Simulation summary

Q: What does r2SCAN with HSE06 band edges give for a substitutional N impurity at the O site in CrVO4-type InVO<sub>4</sub> (site 8g at 0.24 0.98 0.25)?
A: The zero-phonon energy for electron capture at a centre of charge 0 is 2.42 eV, the relaxation energy for electron capture in charge state 0 is 0.83 eV, the average phonon energy ⟨ħω⟩ for electron trapping at a defect of charge 0 is 70 meV, the lower bound on the Huang–Rhys factor S for electron capture in charge state 0 is 11.8, the classical electron capture barrier ΔE<sub>b</sub> (initial charge 0) is 0.76 eV and the peak photon energy emitted if electron capture by the 0 charge state is radiative is 1.59 eV.

Q: What does EAM (force field) give for Ag1 Ni7 (space group P4/mmm, #123)?
A: The bulk modulus is 143 GPa.

Q: What does r²SCAN give for Bi1 Nb1 O6 Ti1 (space group P1, #1)?
A: The mean longitudinal optical phonon energy is 71 meV.

Task: estimate the r²SCAN result for Ca2YBiO6 (space group R3).
Answer: wavenumber of the highest-lying longitudinal polar phonon 649 1/cm

Q: What does r²SCAN give for La2 O4 (space group C2/m, #12)?
A: The volume is 16 Å³/atom.

Task: estimate the evGW0@PBEsol result for Cs6 O1 Te2 (space group Fm-3m, #225).
Answer: calculated band gap 3.0 eV

Task: estimate the r2SCAN+rVV10 result for the (110) surface of Ag2HgSiTe2Se2 (space group C2) (ending in half a plane of Hg over Te and, on the other side, ending in half a plane of Hg over Se).
Answer: surface energy γ̄ (mean of top and bottom surfaces) 0.38 J/m2 and average isotropic surface stress (positive = tensile) -0.1 N/m

Task: estimate the GGA-PBEsol result for TiCoRuAl (space group F-43m).
Answer: ρ<sub>calc</sub> 7.62 g/cm^3, ΔE vs. competing phases -29 meV/atom and DOS at E<sub>F</sub> 0.05 per eV per atom

Task: estimate the r²SCAN result for Au2 Ga8 Pt3 (space group Cmmm, #65).
Answer: optical reflectivity R at 450 nm 59 %, optical reflectivity R at 550 nm 63 %, optical reflectivity R at 633 nm 64 % and optical reflectivity R at 650 nm 64 %

Q: What does r2SCAN+rVV10 give for H5 N1 O10 P3 Sm1 (space group P-1, #2)?
A: The B/G is 1.71, the longitudinal sound velocity is 5.04 km/s, the shear wave velocity is 2.89 km/s, the mean sound velocity v<sub>m</sub> is 3.21 km/s, the θ<sub>D</sub> is 437 K and the amorphous limit of the lattice thermal conductivity is 1.3 W/m·K.

Q: What does r²SCAN give for Ge4 Ni1 Zr1 (space group P4/mmm, #123) (-2% biaxial strain in the (001) plane)?
A: The ε<sub>zz</sub> (z normal to the (001) plane) is 1.798 %.

Task: estimate the r²SCAN result for Cu1 Er1 O8 W2 (space group P-1, #2).
Answer: elastic tensor component C<sub>45</sub> -14.7 GPa, elastic tensor component C<sub>46</sub> 0.0 GPa and elastic tensor component C<sub>56</sub> 9.8 GPa

Q: What does r2SCAN with HSE06 band edges give for Ge vacancy in MgGa2GeN4 (space group I-42m) (remark: further charges may be stable)?
A: The E(-2/-3) - E<sub>VBM</sub> is 3.35 eV and the E<sub>CBM</sub> - E(-2/-3) is 0.08 eV.

Task: estimate the SG4 result for Cu2 Ge1 S2 Te1 (space group Cm, #8).
Answer: volume 20 Å³/atom

Task: estimate the r2SCAN + SOC result for n-type conduction in C4 N6 Zn1 (space group Pnma, #62).
Answer: Seebeck coefficient at 300 K and a carrier concentration of 1e+18 cm⁻³ -649 μV K⁻¹, Seebeck coefficient at 300 K and a carrier concentration of 1e+19 cm⁻³ -451 μV K⁻¹, Seebeck coefficient at 300 K and a carrier concentration of 1e+20 cm⁻³ -255 μV K⁻¹ and Seebeck coefficient at 300 K and a carrier concentration of 1e+21 cm⁻³ -87 μV K⁻¹

Task: estimate the r²SCAN result for Ga1 Hf3 (space group Cmcm, #63).
Answer: volume 20 Å³/atom